Simulation summary

## hexagonal Co₂ZnB in P-6m2
r2SCAN results
total spin moment: 1.8 μB per formula unit